First-principles data

With r2SCAN + spin-orbit coupling, we obtain for ordered Hg0.5Zn0.5Se (#31) (remark: The undoped crystal's own electrons and holes change the coefficient by 10 μV/K or more up to 10¹⁸ per cm³ at 600 K and up to 10¹⁹ at 900 K, and the second set's often at heavier doping and lower temperature too. Those values, of which some even have their sign reversed, hang on the gap, and on giving electrons and holes the same relaxation time. r2SCAN usually makes a gap too narrow. HSE06 gives these bands a gap of 0.81 eV) an intrinsic carrier concentration at 300 K of 3.9e+15 cm⁻³, an intrinsic carrier concentration at 600 K of 3.1e+17 cm⁻³ and an intrinsic carrier concentration at 900 K of 1.8e+18 cm⁻³.
Calculations on BaBi2Ta2O9 (#139) with HSE06 (remark: with spin-orbit coupling) yield an energy above the lowest-energy combination of other phases of 47 meV per atom.
With HSE06 + spin-orbit coupling, we obtain for holes in the valence band of P4ON6 (#58) a (PF/τ)_max (300 K) of 25 ×10¹⁰ W/(m K² s), a (PF/τ)_max (600 K) of 43 ×10¹⁰ W/(m K² s) and a (PF/τ)_max (900 K) of 49 ×10¹⁰ W/(m K² s).
Calculations on BaPd2Ga2Al (#63) with r2SCAN yield an Al-site Vzz of -2.03 ×10²¹ V/m², an Al-site field-gradient asymmetry parameter of 0.84, an abs(CQ) for Al of 7.20 MHz and a position of the highest-frequency peak in the aluminum NQR spectrum of 1.96 MHz.
Calculations on BaH2TeO2F4 (#31) with r2SCAN (remark: without LO-TO splitting) yield a maximum zone-center phonon frequency (no LO-TO splitting) of 3545 cm-1.
With r2SCAN, we obtain for AuPbCl3 (#6) a volume of 32.5 A^3/atom.
Calculations on YbZn2As2 (#164) with r2SCAN + spin-orbit coupling (remark: The undoped crystal's own electrons and holes change the coefficient by 10 μV/K or more up to 10²¹ per cm³ at 300 K, up to 10²¹ at 600 K and up to 10²¹ at 900 K, and the second set's often at heavier doping and lower temperature too. Those values, of which some even have their sign reversed, hang on the overlap, and on giving electrons and holes the same relaxation time. r2SCAN can close a real gap. HSE06 gives these bands a gap of 0.55 eV; The holes are so heavy that they may hop rather than move in bands, which the calculation assumes) yield an undoped conductivity σ divided by scattering time τ at 300 K of 46 ×10¹⁸ per Ω m s, an undoped conductivity σ divided by scattering time τ at 600 K of 79 ×10¹⁸ per Ω m s and an undoped conductivity σ divided by scattering time τ at 900 K of 110 ×10¹⁸ per Ω m s.
With linear response in r2SCAN, we obtain for ZrNb7 (R-3m) a λ of 2.12.
With r2SCAN + spin-orbit coupling, we obtain for holes in the valence band of Sr2MoO5 (#1) (remark: The holes are so heavy that they may hop rather than move in bands, which the calculation assumes) a 600 K Seebeck coefficient when doped to 1e+18 carriers per cubic centimeter of 825 uV/K, a 600 K Seebeck coefficient when doped to 1e+19 carriers per cubic centimeter of 626 uV/K, a 600 K Seebeck coefficient when doped to 1e+20 carriers per cubic centimeter of 428 uV/K and a 600 K Seebeck coefficient when doped to 1e+21 carriers per cubic centimeter of 228 uV/K.
With GW (G0W0@r2SCAN), we obtain for RbTl(SO4)2 (#155) a calculated direct gap Eg^dir of 5.04 eV, a spectral weight of the quasiparticle peak at the VBM of 0.76, a quasiparticle weight at the conduction band minimum of 0.82, a calculated SOC-corrected band gap of 5.01 eV and a calculated SOC-corrected minimum direct gap of 5.04 eV.
With r2SCAN+U, we obtain for spinel CdCr2O4 (Fd-3m) (at 300 K) a lattice thermal conductivity κL of 21 W m⁻¹ K⁻¹, a lattice thermal conductivity κ_pure of isotopically pure material of 22 W m⁻¹ K⁻¹, a phonon thermal conductivity κph in grains of size 100 nm of 12 W m⁻¹ K⁻¹, a lattice contribution to the thermal diffusivity of 7.9 mm²/s, a constant-volume volumetric heat capacity ρc_v of 2.68 MJ/(m³ K) and a heat-capacity-weighted anharmonic linewidth-to-frequency ratio in percent of 0.67.
With r2SCAN, we obtain for GaV4Te4Se4 (#216) a spontaneous magnetization of 0.19 T.